DFT results

Q: What does MACE-MPA-0 (machine-learned potential) give for GdNaS2 [R-3m]?
A: The cell volume V (hexagonal axes) is 283.2 Å³, the number of formula units Z is 3 and the volume per atom is 23.60 Å³.

Task: estimate the r²SCAN+D3(BJ) result for C20H20S2 [P-1].
Answer: cell volume V (Z = 1) 394.8 Å³

Task: estimate the r2SCAN result for ScGaAs2 [Pmc2_1].
Answer: cell volume (Z = 2) 203.0 Å³ and volume per atom 25.37 Å³

Q: What does r2SCAN give for CeNiSn [Pnma]?
A: The cell volume (12 atoms) is 259.4 Å³.

Q: What does r2SCAN give for SrCu2Ga [R-3m]?
A: The unit cell volume (hexagonal axes) is 249.5 Å³ and the number of atoms in the cell is 12.

Q: What does r²SCAN+rVV10 give for Na3Al2Sn2Bi [Cmcm]?
A: The unit-cell volume (Z = 4) is 843.2 Å³.

Q: What does HSE06 give for SrRhP [P-6m2]?
A: The cell volume (3 atoms) is 64.20 Å³ and the volume per atom is 21.40 Å³.

Q: What does r²SCAN+rVV10 give for NiNb4S8 [P63/mmc]?
A: The conventional cell volume (26 atoms) is 456.6 Å³.